First-principles data

We ran DFT-PBEsol on Cs2PdCl4F in I4/mmm, tetragonal and found that its volume is 30.5 Å³/atom.